DFT results

Task: estimate the DFT (r2SCAN) result for Sc3GaCN (No. 164).
Answer: spectral width of the indefinite-permittivity range 0.00 eV and average interband dielectric loss factor ε″ over the 800–2500 nm band 20

Task: estimate the r²SCAN+rVV10 result for Sr2RhSi (No. 160).
Answer: spectral width of the indefinite-permittivity range 0.27 eV and average interband dielectric loss factor ε″ over the 800–2500 nm band 15